First-principles data

intermetallic Fe2Be(103) surface in I4/mcm by r2SCAN => electron work function 4.13 eV
double perovskite Ba2ScSbO6, O-site vacancy (V_O), at the chemical potential limit most favorable to the defect by r²SCAN with HSE06 band edges (remark: further charges may be stable) => formation energy at the VBM for charge state +2 -3.49 eV, formation energy at the VBM for charge state +1 -1.16 eV, formation energy at the VBM for charge state 0 1.29 eV
Al16Hf7GeO40 in Pmm2 by r²SCAN0 => computed E_g 7.76 eV
potassium mercury aluminum selenide (KHg2AlSe4) in I222 by HSE06 => computed minimum vertical gap between the valence and conduction bands 2.17 eV, computed E_g^SOC 1.88 eV, computed lowest direct bandgap including spin-orbit interaction 2.12 eV
FeSi-type cobalt monosilicide by r2SCAN => volume 10.5 Å3/atom
strontium copper iron oxide (Sr3CuFe2O9) in P-3m1 by r²SCAN+U => interband part of Im ε(ω) at a photon energy of 3 eV 6.3, interband part of Im ε(ω) at a photon energy of 5 eV 1.7
calcium rhodium germanide (Ca3Rh4Ge13) in Pm-3n by r2SCAN => electric field gradient V_zz at Ca 2.31 ×10²¹ V/m², electric field gradient asymmetry η at the calcium nucleus 0.00, abs(C_Q) for Ca 2.28 MHz, highest-frequency Ca NQR line 0.488 MHz, electric field gradient V_zz at Rh 4.31 ×10²¹ V/m², electric field gradient asymmetry η at the rhodium nucleus 0.00
BiTeO4 in C2/c by r2SCAN => number of electrons in occupied 5p states per Te atom 1.4, occupied Te 5p band centre relative to E_F -7.30 eV, number of electrons in occupied 2p states per O atom 4.8, occupied O 2p band centre relative to E_F -4.59 eV
Al4P3As in P-4m2, (001)-plane biaxial strain: -1% by MACE-MPA-0 (machine-learned potential) => lowest Γ-point phonon frequency excluding acoustic modes (imaginary reported as negative) 103.3 1/cm
europium gold antimonide (EuAuSb) in P6_3/mmc by r²SCAN+rVV10 => average Bader volume per Eu atom 20.7 Å³, average Bader volume per Au atom 27.6 Å³, average Bader volume per Sb atom 30.4 Å³
zinc phosphide (ZnP) in Pbca by HSE06 with spin–orbit coupling => undoped conductivity σ along lattice vector a divided by scattering time τ at 900 K 0.0021 ×10¹⁸ per Ω m s, intrinsic σ/τ along b at 900 K 0.0021 ×10¹⁸ per Ω m s, intrinsic electrical conductivity in the c direction divided by the relaxation time at 900 K 0.0023 ×10¹⁸ per Ω m s
BaCu2SnS3Se in P1 by PBEsol+D3(BJ) => hole eff. mass (directional harmonic avg.) 1.453 m0
aeschynite-type YCrWO6 by r2SCAN => ΔE_f -2.88 eV atom⁻¹
lithium zinc phosphate in I-4, -1% uniaxial strain parallel to [100] by DD-r²SCANH => computed E_g 8.66 eV
Fm-3m CsH(111) on P63/mmc MoSe2(0001) by r²SCAN+rVV10 with HSE06 band edges => valence band offset of CsH with respect to MoSe2 0.891 eV, conduction band offset of CsH with respect to MoSe2 2.71 eV
Ba2AgBi3 in Pmm2 by r²SCAN+rVV10 (remark: metallic, and in good metals electrons carry most of the heat) => K/μ 4.91, longitudinal elastic wave velocity (v_l) 2.43 km s⁻¹, transverse acoustic velocity 0.97 km s⁻¹, average acoustic velocity 1.10 km s⁻¹, Debye temperature 99 K, minimum lattice thermal conductivity 0.22 W/m·K